According to r2SCAN, Cu7Pt5 (P2) has a (ρλ)_max (worst transport axis) of 20.8 ×10⁻¹⁶ Ω m².
At the r2SCAN level, V3C (Pmmn) shows a (ρλ)_max (worst transport axis) of 21.5 ×10⁻¹⁶ Ω m².
According to r2SCAN, La6C2NSe3 (C2/m) has a (ρλ)_max (worst transport axis) of 42.6 ×10⁻¹⁶ Ω m².
According to r2SCAN, Sn2Zn3Y3 (Cmcm) has a (ρλ)_max (worst transport axis) of 36.9 ×10⁻¹⁶ Ω m² and a current spin polarisation P of 34 %.